## Na2PtO3 [Fddd, orthorhombic], at 300 K
r2SCAN results
Λ_median of heat-carrying phonons: 69 nm
median heat-carrier speed: 2.8 km s⁻¹
median relaxation time τ of the heat carriers: 23 ps